Q: What does r2SCAN meta-GGA give for Co2Eu2GeC (Immm)?
A: The number of 5d electrons per europium atom in filled states is 1.6, the number of 4f electrons per europium atom in filled states is 6.8, the mean energy of the filled europium 4f states measured from the Fermi level is -0.30 eV, the number of 3d electrons per cobalt atom in filled states is 7.8, the mean energy of the filled cobalt 3d states measured from the Fermi level is -2.06 eV and the number of 4s electrons per germanium atom in filled states is 1.4.

Q: What does r²SCAN+U give for TiMnNa2F8 (Cmmm)?
A: The number of 3d electrons per manganese atom in filled states is 5.1, the barycentre of the filled part of the Mn 3d band referenced to the valence band edge Ev is -2.44 eV, the number of 3d electrons per titanium atom in filled states is 1.7, the barycentre of the filled part of the Ti 3d band referenced to the valence band edge Ev is -6.18 eV, the number of 2p electrons per fluorine atom in filled states is 5.6 and the barycentre of the filled part of the F 2p band referenced to the valence band edge Ev is -4.66 eV.

Q: What does r²SCAN+rVV10 give for Ba2SeS6 (P-1)?
A: The number of 5p electrons per barium atom in filled states is 6.0, the barycentre of the filled part of the Ba 5p band referenced to the valence band edge Ev is -12.90 eV, the number of 4p electrons per selenium atom in filled states is 4.6, the barycentre of the filled part of the Se 4p band referenced to the valence band edge Ev is -2.15 eV, the number of 3p electrons per sulfur atom in filled states is 4.4 and the barycentre of the filled part of the S 3p band referenced to the valence band edge Ev is -3.59 eV.

Task: estimate the r2SCAN meta-GGA result for TiNbMo2 (P4/mmm).
Answer: number of 3d electrons per titanium atom in filled states 2.8, mean energy of the filled titanium 3d states measured from the Fermi level -1.40 eV, number of 4d electrons per niobium atom in filled states 4.2, mean energy of the filled niobium 4d states measured from the Fermi level -2.06 eV, number of 4d electrons per molybdenum atom in filled states 5.4 and mean energy of the filled molybdenum 4d states measured from the Fermi level -1.81 eV

Task: estimate the r2SCAN meta-GGA result for Sc6C2O3N (C2/m).
Answer: number of 3d electrons per scandium atom in filled states 1.6, mean energy of the filled scandium 3d states measured from the Fermi level -3.83 eV, number of 2p electrons per carbon atom in filled states 3.5, mean energy of the filled carbon 2p states measured from the Fermi level -2.55 eV, number of 2p electrons per oxygen atom in filled states 5.0 and mean energy of the filled oxygen 2p states measured from the Fermi level -6.09 eV

Q: What does r2SCAN meta-GGA give for Ba5AlIr2O11 (Pnma)?
A: The number of 5p electrons per barium atom in filled states is 5.9, the barycentre of the filled part of the Ba 5p band referenced to the valence band edge Ev is -12.00 eV, the number of 3p electrons per aluminum atom in filled states is 0.7, the barycentre of the filled part of the Al 3p band referenced to the valence band edge Ev is -3.90 eV, the number of 5d electrons per iridium atom in filled states is 6.5 and the barycentre of the filled part of the Ir 5d band referenced to the valence band edge Ev is -4.26 eV.

Task: estimate the r²SCAN+U result for PuRhSr2O6 (P21/c).
Answer: number of 2p electrons per oxygen atom in filled states 4.9 and barycentre of the filled part of the O 2p band referenced to the valence band edge Ev -3.52 eV

Q: What does r2SCAN meta-GGA give for Ga3RhLa3Ge2 (P-62m)?
A: The number of 4p electrons per germanium atom in filled states is 2.7 and the mean energy of the filled germanium 4p states measured from the Fermi level is -2.17 eV.

Task: estimate the r2SCAN meta-GGA result for GaRh6Mg5 (Immm).
Answer: number of 4d electrons per rhodium atom in filled states 8.8, mean energy of the filled rhodium 4d states measured from the Fermi level -1.87 eV, number of 4s electrons per gallium atom in filled states 1.2, mean energy of the filled gallium 4s states measured from the Fermi level -6.89 eV, number of 4p electrons per gallium atom in filled states 2.4 and mean energy of the filled gallium 4p states measured from the Fermi level -3.39 eV

Task: estimate the r²SCAN+rVV10 result for In2PbTl2Br6 (C2/m).
Answer: number of 6s electrons per thallium atom in filled states 1.9, barycentre of the filled part of the Tl 6s band referenced to the valence band edge Ev -4.37 eV, number of 6p electrons per thallium atom in filled states 0.8, number of 6s electrons per lead atom in filled states 2.0, barycentre of the filled part of the Pb 6s band referenced to the valence band edge Ev -7.24 eV and number of 6p electrons per lead atom in filled states 1.4

Q: What does r²SCAN+rVV10 give for C5H6AgClN4O6 (P-1)?
A: The number of 4d electrons per silver atom in filled states is 9.8, the barycentre of the filled part of the Ag 4d band referenced to the valence band edge Ev is -2.03 eV, the number of 2p electrons per carbon atom in filled states is 2.3, the barycentre of the filled part of the C 2p band referenced to the valence band edge Ev is -5.93 eV, the number of 2p electrons per oxygen atom in filled states is 4.7 and the barycentre of the filled part of the O 2p band referenced to the valence band edge Ev is -4.32 eV.

Task: estimate the r2SCAN meta-GGA result for GdOs2B2 (Fddd).
Answer: number of 2p electrons per boron atom in filled states 2.5 and mean energy of the filled boron 2p states measured from the Fermi level -3.76 eV

Q: What does r2SCAN meta-GGA give for Al3Ti2Hf4C3 (C2/c)?
A: The number of 5d electrons per hafnium atom in filled states is 3.0, the mean energy of the filled hafnium 5d states measured from the Fermi level is -2.70 eV, the number of 3d electrons per titanium atom in filled states is 2.8, the mean energy of the filled titanium 3d states measured from the Fermi level is -2.12 eV, the number of 3p electrons per aluminum atom in filled states is 2.3 and the mean energy of the filled aluminum 3p states measured from the Fermi level is -2.39 eV.

Task: estimate the r²SCAN+U result for Fe4LaCa3O12 (Pm).
Answer: number of 5d electrons per lanthanum atom in filled states 1.2, mean energy of the filled lanthanum 5d states measured from the Fermi level -3.46 eV, number of 4f electrons per lanthanum atom in filled states 0.2, mean energy of the filled lanthanum 4f states measured from the Fermi level -2.48 eV, number of 3d electrons per iron atom in filled states 5.6 and mean energy of the filled iron 3d states measured from the Fermi level -6.21 eV

Task: estimate the r2SCAN meta-GGA result for YbMnIrGe2 (I-4m2).
Answer: number of 5d electrons per ytterbium atom in filled states 2.0, mean energy of the filled ytterbium 5d states measured from the Fermi level -4.11 eV, number of 4f electrons per ytterbium atom in filled states 13.7, mean energy of the filled ytterbium 4f states measured from the Fermi level -0.37 eV, number of 3d electrons per manganese atom in filled states 5.6 and mean energy of the filled manganese 3d states measured from the Fermi level -2.87 eV

Task: estimate the r2SCAN meta-GGA result for Ni2Sc5Sb (I4/mcm).
Answer: number of 3d electrons per scandium atom in filled states 1.9, mean energy of the filled scandium 3d states measured from the Fermi level -1.62 eV, number of 3d electrons per nickel atom in filled states 8.9, mean energy of the filled nickel 3d states measured from the Fermi level -2.13 eV, number of 5s electrons per antimony atom in filled states 1.6 and mean energy of the filled antimony 5s states measured from the Fermi level -10.18 eV

Task: estimate the r2SCAN meta-GGA result for TlCsF2 (C2/m).
Answer: number of 2p electrons per fluorine atom in filled states 5.7 and barycentre of the filled part of the F 2p band referenced to the valence band edge Ev -2.19 eV

Q: What does r²SCAN+rVV10 give for CoMgLa2Te (P4/mmm)?
A: The number of 5d electrons per lanthanum atom in filled states is 2.5, the mean energy of the filled lanthanum 5d states measured from the Fermi level is -2.47 eV, the number of 4f electrons per lanthanum atom in filled states is 0.3, the mean energy of the filled lanthanum 4f states measured from the Fermi level is -1.60 eV, the number of 3d electrons per cobalt atom in filled states is 8.0 and the mean energy of the filled cobalt 3d states measured from the Fermi level is -2.10 eV.

Task: estimate the r2SCAN meta-GGA result for Al8Cr4Ce (I4/mmm).
Answer: number of 5d electrons per cerium atom in filled states 2.5, mean energy of the filled cerium 5d states measured from the Fermi level -2.52 eV, number of 4f electrons per cerium atom in filled states 1.1, mean energy of the filled cerium 4f states measured from the Fermi level -0.27 eV, number of 3d electrons per chromium atom in filled states 5.1 and mean energy of the filled chromium 3d states measured from the Fermi level -2.43 eV

Task: estimate the r2SCAN meta-GGA result for Fe3MnTa2 (R-3m).
Answer: number of 5d electrons per tantalum atom in filled states 4.1, mean energy of the filled tantalum 5d states measured from the Fermi level -2.72 eV, number of 3d electrons per manganese atom in filled states 5.8, mean energy of the filled manganese 3d states measured from the Fermi level -2.32 eV, number of 3d electrons per iron atom in filled states 6.7 and mean energy of the filled iron 3d states measured from the Fermi level -2.71 eV

Task: estimate the r²SCAN+U result for AmNp2O6 (P-3m1).
Answer: number of 5f electrons per americium atom in filled states 6.0, mean energy of the filled americium 5f states measured from the Fermi level -1.36 eV, number of 2p electrons per oxygen atom in filled states 4.7 and mean energy of the filled oxygen 2p states measured from the Fermi level -3.52 eV

Task: estimate the r²SCAN+rVV10 result for ThY3Cs3Te8 (R-3m).
Answer: number of 5s electrons per tellurium atom in filled states 1.7, barycentre of the filled part of the Te 5s band referenced to the valence band edge Ev -10.06 eV, number of 5p electrons per tellurium atom in filled states 4.7 and barycentre of the filled part of the Te 5p band referenced to the valence band edge Ev -1.54 eV

Task: estimate the r2SCAN meta-GGA result for PdRb2CsF6 (P21/c).
Answer: number of 5p electrons per cesium atom in filled states 5.9, barycentre of the filled part of the Cs 5p band referenced to the valence band edge Ev -7.18 eV, number of 4p electrons per rubidium atom in filled states 6.0, barycentre of the filled part of the Rb 4p band referenced to the valence band edge Ev -9.57 eV, number of 4d electrons per palladium atom in filled states 7.9 and barycentre of the filled part of the Pd 4d band referenced to the valence band edge Ev -3.06 eV

Q: What does r2SCAN meta-GGA give for ReK2Rb2CsO6 (C2/m)?
A: The number of 5p electrons per cesium atom in filled states is 5.9, the barycentre of the filled part of the Cs 5p band referenced to the valence band edge Ev is -7.84 eV, the number of 4p electrons per rubidium atom in filled states is 5.9, the barycentre of the filled part of the Rb 4p band referenced to the valence band edge Ev is -10.38 eV, the number of 3p electrons per potassium atom in filled states is 6.0 and the barycentre of the filled part of the K 3p band referenced to the valence band edge Ev is -12.18 eV.